Computed values

- Sc5HfAs6 (C2/m): r²SCAN modulus of elasticity in shear 67.2 GPa, E 164 GPa, ν 0.22, density 5.81 g/cm^3, B 98.6 GPa, universal elastic anisotropy (A_U) 0.40